First-principles data

formula, space group, system, method, remark, formation energy [eV atom⁻¹]
trigonal Nb10Ge7, P-31m, -, LDA, doubtful: it includes the strain energy of another functional's geometry, -0.50
LaFI2, P63/mmc, "sheet, 1 layer", rev-vdW-DF2, -, -2.69
tetragonal Mo2ThSi2C, P4/mmm, -, r2SCAN, -, -0.55
tetragonal Cu3Pt4, I4/mmm, -, optPBE-vdW, -, -0.09
tetragonal ZnCu5Se, P4/mmm, -, LDA, -, 0.04
cubic ReCoRa2O6, Fm-3m, -, r²SCAN+U, -, -2.33
orthorhombic HgCd2Te3, Cmc21, -, PET-OMAD-S (machine-learned potential), -, -0.29
trigonal Zn2Tl3NaF8, P-3m1, -, r2SCAN, -, -2.31
YRh2Si, P63/mmc, -, r2SCAN, -, -1.08
cubic Ni3MgB, Pm-3m, -, MACE-MPA-0 (machine-learned potential), -, -0.27
Sc3CoAu2, P4/mmm, -, r2SCAN, -, -0.68
cubic Au3Ru, Pm-3m, -, LDA, -, 0.44
tetragonal TaZr2Ge2, P4/mbm, -, r2SCAN, -, -0.79
orthorhombic Au2BaSiSe4, I222, -, r²SCAN+rVV10, -, -0.84
triclinic CrCo3La4O12, P-1, -, r²SCAN+U, -, -2.71
hexagonal SnMn, P6/mmm, -, r2SCAN, -, -0.04